Calculated properties

| compound | space group | case | theory | remark | energy of CH4's fragments side by side in r2SCAN [eV] |
|---|---|---|---|---|---|
| TmRhGa | Pnma | (210) slab | r2SCAN | on (210), nearest to Rh | 0.01 |